{"compound": "zirconium nitride bromide", "space_group": "P4/nmm", "method": "r²SCAN+rVV10", "calculated band gap E_g [eV]": 2.59}